Computed values

At the DFT (r2SCAN) level, CaMg6Zn6 (space group P6/mmm) shows an unscreened free-carrier plasma energy ħω_p of 5.29 eV, a minimum unscreened plasma energy over polarizations of 4.91 eV, a lowest plasmon energy of 11.48 eV, a localised surface plasmon Q factor (−ε1/ε2) for 633 nm light of 1.0, a solar-weighted absorptance of an optically thick sample of 21 % and a light transmittance τv of a 10 nm layer of 15 %.
According to DFT (r2SCAN), CaMgGa (space group Pnma) has an unscreened free-carrier plasma energy ħω_p of 3.48 eV, a minimum unscreened plasma energy over polarizations of 3.11 eV, a lowest plasmon energy of 11.81 eV, a localised surface plasmon Q factor (−ε1/ε2) for 633 nm light of 0.50, a solar-weighted absorptance of an optically thick sample of 38 % and a light transmittance τv of a 10 nm layer of 26 %.
According to DFT (r2SCAN), La2Cu2Al3 (space group C2/m) has an unscreened free-carrier plasma energy ħω_p of 3.50 eV, a minimum unscreened plasma energy over polarizations of 2.99 eV, a lowest plasmon energy of 12.73 eV, a localised surface plasmon Q factor (−ε1/ε2) for 633 nm light of 0.03, a solar-weighted absorptance of an optically thick sample of 40 % and a light transmittance τv of a 10 nm layer of 19 %.
According to DFT (r2SCAN), CaPt3Ga2 (space group P6/mmm) has an unscreened free-carrier plasma energy ħω_p of 5.84 eV, a minimum unscreened plasma energy over polarizations of 3.29 eV, a lowest plasmon energy of 13.54 eV, a localised surface plasmon Q factor (−ε1/ε2) for 633 nm light of 0.69 and a solar-weighted absorptance of an optically thick sample of 33 %.
According to DFT (r2SCAN), Mn2VAl (space group P4/mmm) has an unscreened free-carrier plasma energy ħω_p of 4.52 eV, a minimum unscreened plasma energy over polarizations of 4.33 eV, a lowest plasmon energy of 16.22 eV, a solar-weighted absorptance of an optically thick sample of 48 %, a light transmittance τv of a 10 nm layer of 24 % and a spectral width of the hyperbolic regime of 0.00 eV.
According to DFT (r2SCAN), BaRhZn3 (space group C2/m) has an unscreened free-carrier plasma energy ħω_p of 3.43 eV, a minimum unscreened plasma energy over polarizations of 2.30 eV, a lowest plasmon energy of 10.15 eV, a localised surface plasmon Q factor (−ε1/ε2) for 633 nm light of 0.35, a solar-weighted absorptance of an optically thick sample of 39 % and a light transmittance τv of a 10 nm layer of 33 %.
According to DFT (r2SCAN), CaYAu2 (space group Amm2) has an unscreened free-carrier plasma energy ħω_p of 4.04 eV, a minimum unscreened plasma energy over polarizations of 3.34 eV, a lowest plasmon energy of 11.89 eV, a localised surface plasmon Q factor (−ε1/ε2) for 633 nm light of 0.65, a solar-weighted absorptance of an optically thick sample of 35 % and a light transmittance τv of a 10 nm layer of 43 %.
According to DFT (r2SCAN), Hf2ZrZn (space group P4mm) has an unscreened free-carrier plasma energy ħω_p of 3.99 eV, a minimum unscreened plasma energy over polarizations of 2.86 eV, a lowest plasmon energy of 16.42 eV, a localised surface plasmon Q factor (−ε1/ε2) for 633 nm light of 0.12, a solar-weighted absorptance of an optically thick sample of 42 % and a light transmittance τv of a 10 nm layer of 23 %.
According to DFT (r2SCAN), Hf2TaC3 (space group Pnma) has an unscreened free-carrier plasma energy ħω_p of 5.13 eV, a minimum unscreened plasma energy over polarizations of 4.91 eV, a lowest plasmon energy of 22.51 eV, a solar-weighted absorptance of an optically thick sample of 49 %, a light transmittance τv of a 10 nm layer of 49 % and a spectral width of the hyperbolic regime of 0.00 eV.
According to DFT (r2SCAN), Zr4Sb3 (space group I-43d) has an unscreened free-carrier plasma energy ħω_p of 2.52 eV, a lowest plasmon energy of 17.01 eV, a localised surface plasmon Q factor (−ε1/ε2) for 633 nm light of 0.06, a solar-weighted absorptance of an optically thick sample of 47 %, a light transmittance τv of a 10 nm layer of 35 % and an interband ε2 averaged over 800–2500 nm of 35.
According to r2SCAN+rVV10, La8CSe4S3 (space group R-3m) has an unscreened free-carrier plasma energy ħω_p of 2.65 eV, a minimum unscreened plasma energy over polarizations of 2.54 eV, a lowest plasmon energy of 11.68 eV, a localised surface plasmon Q factor (−ε1/ε2) for 633 nm light of 0.13, a solar-weighted absorptance of an optically thick sample of 53 % and a light transmittance τv of a 10 nm layer of 76 %.
According to DFT (r2SCAN), LaMgSn (space group P63/mmc) has an unscreened free-carrier plasma energy ħω_p of 1.80 eV, a minimum unscreened plasma energy over polarizations of 1.42 eV, a lowest plasmon energy of 12.16 eV, an interband transition threshold of 0.47 eV, a solar-weighted absorptance of an optically thick sample of 50 % and a light transmittance τv of a 10 nm layer of 27 %.
According to DFT (r2SCAN), LaNiRhSbP (space group P4/nmm) has an unscreened free-carrier plasma energy ħω_p of 4.11 eV, a minimum unscreened plasma energy over polarizations of 2.16 eV, a lowest plasmon energy of 16.32 eV, a solar-weighted absorptance of an optically thick sample of 49 %, a light transmittance τv of a 10 nm layer of 38 % and a spectral width of the hyperbolic regime of 0.00 eV.
According to DFT (r2SCAN), PdCuAg (space group Cmcm) has an unscreened free-carrier plasma energy ħω_p of 6.31 eV, a minimum unscreened plasma energy over polarizations of 5.95 eV, a localised surface plasmon Q factor (−ε1/ε2) for 633 nm light of 0.46, a solar-weighted absorptance of an optically thick sample of 34 %, a light transmittance τv of a 10 nm layer of 30 % and a spectral width of the hyperbolic regime of 0.00 eV.
In experiments on TiSi2 (Fddd), the plasma energy is 4.2 eV (optical). According to DFT (r2SCAN), C40 TiSi2 (space group P6222) has an unscreened free-carrier plasma energy ħω_p of 5.02 eV, a minimum unscreened plasma energy over polarizations of 4.39 eV, a lowest plasmon energy of 19.49 eV, a solar-weighted absorptance of an optically thick sample of 46 %, a light transmittance τv of a 10 nm layer of 29 % and a spectral width of the hyperbolic regime of 0.00 eV.
At the DFT (r2SCAN) level, Zr2Au (space group C2/m) shows an unscreened free-carrier plasma energy ħω_p of 3.29 eV, a minimum unscreened plasma energy over polarizations of 3.00 eV, a lowest plasmon energy of 13.61 eV, a localised surface plasmon Q factor (−ε1/ε2) for 633 nm light of 0.08, a solar-weighted absorptance of an optically thick sample of 41 % and a light transmittance τv of a 10 nm layer of 22 %.